Simulation summary

Compound, Space group, System, experiment, Functional, Remark, Result
"GeO2–SnO2 alloy (45% SnO2) doped with Al to 10^15.85 cm⁻³ and grown at 1000 °C, anion share 0.66 and a hydrogen partial pressure of 10^−4 bar", -, -, -, VASP (PBEsol with hybrid band edges), "hydrogen from H2 or its compound with the anion, whichever gives it the lower chemical potential", acceptor binding energy 0.632 eV
Sn2SiS4, P2/c, -, -, r2SCAN+rVV10, -, effective mass of electrons 0.58 mₑ
Ba2VO4 (barium vanadium oxide), I4/mmm, bands: r2scan, -, constrained RPA (on r2SCAN's bands without spin), -, "U_cRPA (frontier d bands) 3.5 eV; JH (cRPA, frontier d bands) 0.40 eV; U/W (cRPA, frontier d bands) 1.66; interionic electron-transfer cost normalised to the hopping-induced spread of the orbitals 1.82"
Mn3CoNi2As3 (manganese cobalt nickel arsenide), Imm2, -, -, r2SCAN, -, volume per atom 14.5 A^3/atom
Mg2ZnAs2 (magnesium zinc arsenide), I-42d, -, -, the Wannier-Mott model (on r2SCAN's masses and permittivity), -, exciton radius in the hydrogenic Wannier-Mott model 30.8 Å; Wannier-Mott exciton binding energy 0.027 eV
HfGeTe4, Cmc2_1, "temperature: 600, bands: hse06, carriers: holes, doping: 19", -, "AMSET without the carriers' screening of phonons (r2SCAN's bands fitted to HSE06's, with spin-orbit coupling)", -, Seebeck coefficient calculated with AMSET at 600 K and a hole concentration of 10¹⁹ cm⁻³ 289 uV/K
Pd2AgZn, P4/mmm, -, -, r2SCAN, -, E_form -0.38 eV per atom
(100) Al2GaSbAs2 surface, I-4m2, 8.4 Å thick layer, -, HSE06@PBE, -, theoretical minimum direct band gap 1.691 eV
scheelite CrHoO4, -, -, -, "a learned potential, quasi-harmonic to first order, on a structure that the potential relaxed and DFT didn't", -, direction-averaged linear CTE at 300 K (MLIP) 5.9 ppm/K; mean linear thermal expansion coefficient from 300 to 1000 K predicted by a machine-learning potential 7.0 ppm/K; average Grüneisen parameter at 300 K from a machine-learning potential 1.04; thermal pressure coefficient at 300 K from a machine-learning potential 2.79 MPa/K; lattice thermal expansion coefficient (1/a)(da/dT) at 300 K with an ML potential 3.9 ppm/K; linear thermal expansion coefficient along the b axis at 300 K from a machine-learned potential 3.9 ppm/K
Cu2ZrCl6, C2/m, -, -, HSE06, -, theoretical energy band gap 3.20 eV
GeH3AsO6, Pc, -, -, r2SCAN+rVV10, -, calculated density 4.82 g cm⁻³; signed distance to the hull of all other phases (positive above) 70 meV per atom; E_coh 4.14 eV per atom
NaTh2Se6 (sodium thorium selenide), Pmm2, -, -, r2SCAN+rVV10, -, flat-surface solar absorptance 63 %; −ε′/ε″ (633 nm) 0.00; reflectivity at 633 nm 36 %; reflectance difference between polarizations at 633 nm 44 points
MgCa2Si3N6, P1, -, -, PBE, -, volume per atom 12.0 A^3/atom
Li3AsO4, Pmn21, -, -, HSE06, -, theoretical energy band gap 6.54 eV
CeInNSe2, P4/nmm, -, -, r2SCAN, -, magnetization M 0.00 Bohr magnetons per atom
GeAs2-type SiP2, -, "2D sheet, 2-layer", -, PBE+D3(BJ), -, energy of cleavage 0.46 J/m2
K(PF6)Kr2, Fm-3m, -, -, r2SCAN, -, E_form -2.38 eV per atom
wurtzite CdSe, -, pressurized to 2 GPa, CdSe (P63mc) at ambient pressure: electron mass 0.13 m_e (mean value), LDA, -, effective mass of electrons 0.05 mₑ
AlIn2PAs2, I-4m2, -, -, PBE, -, volume per atom 26.5 A^3/atom
Ni2O5S, I4_1/amd, -, -, r2SCAN+U, -, calculated density 4.36 g cm⁻³
Na2Li4CoO4 (sodium lithium cobalt oxide), P4_2/nmc, -, -, r2SCAN, -, calculated density 2.78 g cm⁻³; signed distance to the hull of all other phases (positive above) 175 meV per atom; E_coh 3.77 eV per atom
Cs2Sn2Se5 (cesium tin selenide), C2, -, -, HSE06, -, theoretical lowest direct bandgap 2.21 eV
PbBeO4H4, P2_1, -, -, r2SCAN+rVV10, -, magnetization M 0.00 Bohr magnetons per atom
AlCrO4H2, Pmc2_1, -, -, PBE, -, calculated density 3.80 g cm⁻³; signed distance to the hull of all other phases (positive above) 21 meV per atom; E_coh 5.01 eV per atom